{"formula": "orthorhombic Y₃InN₄", "sg": "Pmmm, #47", "xc": "MACE-MPA-0 (machine-learned potential)", "unit cell volume [Å³]": 115.1, "number of atoms in the cell": 8, "volume per atom [Å³]": 14.38}
{"formula": "Sn3Si2Ge4C3", "sg": "Cm", "xc": "PBEsol", "unit-cell volume [Å³]": 447.8, "number of atoms in the cell": 24, "volume per atom [Å³]": 18.66}
{"formula": "monoclinic Ba₃SnI₂", "sg": "C2/m, #12", "xc": "r²SCAN+rVV10", "cell volume [Å³]": 1098, "number of formula units Z": 4}
{"formula": "tetragonal La₂ScAlO₆", "sg": "P4/mmm, #123", "xc": "PET-OMat-S (machine-learned potential)", "unit cell volume [Å³]": 123.2, "number of atoms in the cell": 10, "volume per atom [Å³]": 12.32}
{"formula": "MgZn4Te5", "sg": "P3m1", "xc": "r²SCAN+rVV10", "unit cell volume (20 atoms) [Å³]": 585.0, "volume per atom [Å³]": 29.25}
{"formula": "tetragonal MgNi₂O₄", "sg": "I4₁/amd, #141", "xc": "r²SCAN+U", "unit cell volume (Z = 4) [Å³]": 278.9}
{"formula": "triclinic MgGa₂Te₂Se₂", "sg": "P1, #1", "xc": "r²SCAN+rVV10", "unit cell volume (7 atoms) [Å³]": 199.4, "volume per atom [Å³]": 28.48}
{"formula": "orthorhombic Al₅N₂As₃", "sg": "Imm2, #44", "xc": "r2SCAN", "volume of the unit cell (Z = 2) [Å³]": 336.8, "volume per atom [Å³]": 16.84}
{"formula": "thiospinel ZnCr₂S₄", "xc": "r²SCAN+rVV10", "conventional cell volume [Å³]": 990.1, "number of formula units Z": 8}
{"formula": "alpha-CdSO₄", "xc": "SevenNet-l3i5 (machine-learned potential)", "conventional cell volume [Å³]": 157.5, "number of formula units Z": 2, "volume per atom [Å³]": 13.12}
{"formula": "HfZrSnS6", "sg": "P3m1", "xc": "PBE+D3(BJ)", "volume of the conventional unit cell [Å³]": 197.4, "number of formula units Z": 1}
{"formula": "C26H18N6PtS4", "sg": "P-1", "xc": "r²SCAN+rVV10", "unit cell volume (55 atoms) [Å³]": 624.8}
{"formula": "rhombohedral GeSb₂Se₂Te₂", "sg": "R3m, #160", "xc": "PET-MAD-S 1.6 (machine-learned potential)", "volume of the conventional unit cell (hexagonal axes) [Å³]": 572.1, "number of formula units Z": 3}
{"formula": "orthorhombic CdZn₃Te₄", "sg": "Pmm2, #25", "xc": "PBEsol", "cell volume [Å³]": 234.9, "number of formula units Z": 1, "volume per atom [Å³]": 29.36}
{"formula": "monoclinic Zn₂InAl₃O₈", "sg": "Cm, #8", "xc": "PBEsol+D3(BJ)", "unit cell volume [Å³]": 291.1, "number of formula units Z": 2}
{"formula": "orthorhombic K₂CuBr₂Cl₂", "sg": "Cmmm, #65", "xc": "r²SCAN+rVV10", "unit-cell volume [Å³]": 420.6, "number of formula units Z": 2}
{"formula": "monoclinic CeInCl₄", "sg": "C2/c, #15", "xc": "r²SCAN+U", "volume of the conventional unit cell (24 atoms) [Å³]": 795.8}
{"formula": "tetragonal Ca₂IrN₃", "sg": "I4mm, #107", "xc": "PBE", "conventional cell volume [Å³]": 189.6, "number of atoms in the cell": 12, "volume per atom [Å³]": 15.80}
{"formula": "tetragonal Cd₄Cu", "sg": "I4/mmm, #139", "xc": "r2SCAN", "conventional cell volume [Å³]": 192.1, "number of formula units Z": 2}
{"formula": "monoclinic CaMg₂F₆", "sg": "C2/m, #12", "xc": "r2SCAN", "volume of the conventional unit cell [Å³]": 234.9, "number of formula units Z": 2}
{"formula": "orthorhombic Cs₂CdPb", "sg": "Cmcm, #63", "xc": "r2SCAN", "cell volume V (Z = 4) [Å³]": 767.2}
{"formula": "monoclinic MgCdZnS₃", "sg": "Cc, #9", "xc": "r²SCAN+rVV10", "unit cell volume [Å³]": 531.1, "number of atoms in the cell": 24, "volume per atom [Å³]": 22.13}
{"formula": "Cs3Cu2I5", "sg": "Pnma", "xc": "vdW-DF2", "volume of the conventional unit cell [Å³]": 1862, "number of formula units Z": 4, "volume per atom [Å³]": 46.55}
{"formula": "monoclinic Cu₂Co₂Al₇", "sg": "C2/m, #12", "xc": "PBEsol", "volume of the unit cell [Å³]": 293.1, "number of atoms in the cell": 22}